DFT (r2SCAN) run on GaEu (C2/m), (001) slab, top layer Eu, then Eu and 2 Ga finished: on-site magnetic moment μ of the outermost Eu atoms = 6.93 μB
DFT (r2SCAN) run on NiBiTeO6 (P-31c), (10-12) slab, top layer 2 O, then 2 O and NiTe finished: on-site magnetic moment μ of the outermost Ni atoms = 0.82 μB
r2SCAN+U run on cubic dipotassium hexafluoromanganate, (110) slab, top layer 2 F, then K2MnF2 finished: on-site magnetic moment μ of the outermost Mn atoms = 2.48 μB
r2SCAN+U run on MnMg4O5 (C2/m), (201) slab, top layer half a plane of Mn, then O finished: on-site magnetic moment μ of the outermost Mn atoms = 3.82 μB
DFT (r2SCAN) run on Gd2Au5Al10Si2 (I4/mmm), (101) surface, ending in Al over Au and Si finished: on-site magnetic moment μ of the outermost Gd atoms = 7.15 μB
DFT (r2SCAN) run on CrScY2S6 (P2_1/c), (111) slab, top layer S, then 3 S finished: on-site magnetic moment μ of the outermost Cr atoms = 2.64 μB
r2SCAN+rVV10 run on V2P4S13 (P-1), (001) slab, top layer S, then S finished: on-site magnetic moment μ of the outermost V atoms = 1.63 μB
DFT (r2SCAN) run on L12 Pt3V, (110) slab, top layer half a plane of VPt, then 2 Pt finished: on-site magnetic moment μ of the outermost V atoms = 1.95 μB